DFT results

* ScHf₂N [P3m1, No. 156]: r2SCAN meta-GGA energy above the lowest-energy combination of other phases 15 meV atom⁻¹, electronic density of states at the Fermi level N(EF) 0.33 per eV per atom